Simulation summary

Calculations on the TiTe₂(0001)/hexagonal GaN(0001)A interface with r²SCAN+rVV10 (remark: this method failed a lab check: work of separation) yield a work of separation of 0.84 J m-2.
Calculations on the Li(110)/ScAl₃(110) interface, lattice match 4 with r²SCAN+rVV10 yield a work of separation of 1.68 J m-2, a shortest nearest-neighbor distance across the interface of 2.64 Å and a work function difference (film minus the substrate) of -0.888 eV.
Calculations on a film of W(110) on rock salt-structured NaCl(001) with r²SCAN+rVV10 (remark: this method failed a lab check: a work of adhesion's change between two substrates) yield a work of separation of 0.42 J m-2, a metal–substrate work of adhesion Wa (not exceeding 2σ_metal) of 0.42 J m-2 and an angle of contact of 153 deg.
With r²SCAN+rVV10, we obtain for the GeAsSe(001)/BaS₃(001) interface a work of separation of 0.19 J m-2, a shortest nearest-neighbor distance across the interface of 3.36 Å and a dipole-induced potential shift at the interface of 0.01 eV.
Calculations on the RbBr(100)/BeSiN₂(010) interface with r²SCAN+rVV10 yield a work of separation of 0.639 J m-2, a shortest nearest-neighbor distance across the interface of 2.57 Å and a dipole-induced potential shift at the interface of -2.50 eV.
Calculations on the ThTe(111)/Co₂Si(001) interface with r²SCAN+rVV10 yield a work of separation of 3.15 J m-2, a shortest nearest-neighbor distance across the interface of 2.27 Å and a work function difference (film minus the substrate) of -1.59 eV.
With r²SCAN+rVV10, we obtain for the Rb₂PtC₂(10-10)/Dy₂O₃(110) interface a work of separation of 0.865 J m-2, a shortest nearest-neighbor distance across the interface of 2.63 Å and a dipole-induced potential shift at the interface of -1.75 eV.
Calculations on the ZnGeAs₂(110)/CdTe(110) interface with r²SCAN+rVV10 yield a work of separation of 0.496 J m-2, a shortest nearest-neighbor distance across the interface of 2.57 Å and a dipole-induced potential shift at the interface of 0.206 eV.
With r²SCAN+rVV10, we obtain for the MgO(100)/ZnSe₂(100) interface a work of separation of 0.33 J m-2, a shortest nearest-neighbor distance across the interface of 2.95 Å and a dipole-induced potential shift at the interface of -0.12 eV.
With r²SCAN+rVV10, we obtain for the Sb₂S₃(100)/rhombohedral BaTiO₃(11-20) interface a work of separation of 0.620 J m-2, a shortest nearest-neighbor distance across the interface of 2.35 Å and a dipole-induced potential shift at the interface of 0.541 eV.
With r²SCAN+rVV10, we obtain for Pm-3m MgAg(100) on Pnma LaYO3(100) (remark: this method failed a lab check: work of separation) a work of separation of 1.34 J m-2.
With r²SCAN+rVV10, we obtain for R-3m B6P(0001) on P63/mmc Sc2O2S(0001) a work of separation of 1.94 J m-2, a shortest nearest-neighbor distance across the interface of 1.42 Å and a dipole-induced potential shift at the interface of 1.50 eV.